r²SCAN+rVV10 gives HgLiCsTe₂ (space group I4̄m2, #119) a unit cell volume (10 atoms) of 331.6 Å³ and a volume per atom of 33.16 Å³.

PET-OMat-S (machine-learned potential) predicts that IrCo6 (space group R-3) has a volume of the unit cell (hexagonal axes) of 241.2 Å³ and a number of atoms in the cell of 21.

HSE06 gives Hg₂MgS₃ (space group Cmc2₁, #36) a volume of the unit cell of 595.1 Å³, a number of atoms in the cell of 24 and a volume per atom of 24.79 Å³.

r2SCAN gives CuAlCl4 (space group P-42c) a unit cell volume (12 atoms) of 295.7 Å³.

LDA gives Ti₂Te₂P (space group R3̄m, #166) a unit-cell volume (hexagonal axes) of 306.5 Å³, a number of formula units Z of 3 and a volume per atom of 20.43 Å³.

SevenNet-l3i5 (machine-learned potential) gives Co₂MoTi₃Si₃ (space group Amm2, #38) a unit-cell volume of 246.6 Å³, a number of atoms in the cell of 18 and a volume per atom of 13.70 Å³.

r2SCAN predicts that Pt₅HfY₄ (space group P4/mmm, #123) has a cell volume (Z = 1) of 205.8 Å³.

vdW-DF3-opt2 gives strontium dibromide (space group P6₃/mmc, #194) a unit cell volume of 173.8 Å³ and a number of formula units Z of 2.